Calculated properties

formula & space group & system & functional & average potential for magnesium uptake down to 0.05 V [V] & Mg storage capacity down to 0.05 V [mAh/g] & volume change on Mg uptake down to 0.05 V [%] \\
\hline
In₂Mg₂Se₅ & C2 & metal: Mg, role: anode & r2SCAN+rVV10 & 0.44 & 557 & 35 \\